DFT results

At the DFT (PBEsol) level, PtFeCo$_{6}$ [No. 65] shows a volume of the conventional unit cell (16 atoms) of 179.5 Å³.
At the MACE-MPA-0 (machine-learned potential) level, CsRbLi$_{2}$Zn$_{2}$O$_{4}$ [No. 21] shows a volume of the conventional unit cell of 308.6 Å³ and a number of atoms in the cell of 20.
According to DFT (PBEsol), PbMn$_{2}$F$_{6}$ [No. 162] has a volume of the conventional unit cell (Z = 1) of 137.7 Å³.
According to DFT-LDA, ZrTi$_{2}$CuN [No. 123] has a volume of the conventional unit cell of 69.78 Å³ and a number of formula units Z of 1.
According to DFT (PBEsol), Sr$_{2}$Ca$_{3}$Ni$_{2}$ [No. 12] has a volume of the conventional unit cell of 417.8 Å³ and a number of formula units Z of 2.
According to r2SCAN+rVV10, Ra$_{2}$MgCl$_{6}$ [No. 225] has a volume of the conventional unit cell of 934.9 Å³ and a number of formula units Z of 4.
According to r2SCAN meta-GGA, SrMgO$_{2}$ [No. 152] has a volume of the conventional unit cell of 183.6 Å³ and a number of formula units Z of 3.
At the MACE-MPA-0 (machine-learned potential) level, rhombohedral KNbO3 [R3m] shows a volume of the conventional unit cell (hexagonal axes, 15 atoms) of 205.8 Å³.
At the r2SCAN meta-GGA level, Bi$_{2}$O$_{2}$(SO$_{3}$) [No. 1] shows a volume of the conventional unit cell (8 atoms) of 116.2 Å³ and a volume per atom of 14.52 Å³.
According to r2SCAN+rVV10, CsLi$_{2}$As [No. 59] has a volume of the conventional unit cell (8 atoms) of 211.0 Å³ and a volume per atom of 26.37 Å³.
According to HSE06 hybrid DFT, MgSb$_{2}$O$_{6}$ [No. 162] has a volume of the conventional unit cell (Z = 1) of 105.1 Å³.
At the r2SCAN meta-GGA level, KAg$_{2}$ZrF$_{8}$ [No. 2] shows a volume of the conventional unit cell (12 atoms) of 187.9 Å³.